DFT results

TiTaMo (P3m1) by r²SCAN → DOS(E_F) 1.02 per eV per atom
neodymium antimonide (Fm3̄m) by r2SCAN with spin–orbit coupling (remark: The undoped crystal's own electrons and holes change the coefficient by 10 μV/K or more up to 10²¹ per cm³ at 300 K, up to 10²¹ at 600 K and up to 10²¹ at 900 K, and the second set's often at heavier doping and lower temperature too. Those values, of which some even have their sign reversed, hang on the overlap, and on giving electrons and holes the same relaxation time. r2SCAN can close a real gap. In the DFT code and without spin-orbit coupling, HSE06 gives these bands no gap) → intrinsic thermopower at 300 K -8 uV/K, intrinsic thermopower at 600 K -15 uV/K, intrinsic thermopower at 900 K -20 uV/K
C₁₀H₁₃ClO₂ (P2₁) by r2SCAN+rVV10 → energy above the hull (EAH) 197 meV atom⁻¹, atomisation energy per atom 4.62 eV/atom, mass density 1.43 g/cm^3
α-AuSe (C2/m) by HSE06 with spin–orbit coupling → undoped Seebeck coefficient along the best-conducting direction at 300 K -14 uV/K, undoped Seebeck coefficient along the best-conducting direction at 600 K -16 uV/K, undoped Seebeck coefficient along the best-conducting direction at 900 K -17 uV/K, zero-doping Seebeck coefficient at 300 K in the second most conductive principal direction -21 uV/K, zero-doping Seebeck coefficient at 600 K in the second most conductive principal direction -30 uV/K, zero-doping Seebeck coefficient at 900 K in the second most conductive principal direction -35 uV/K